Computed values

Crystal & Symmetry & Case & Method & F adsorption energy (BEEF-vdW) [eV] \\
\hline
NbSi2(001) & C222 & slab: large & BEEF-vdW, on RPBE's structures & -1.65 \\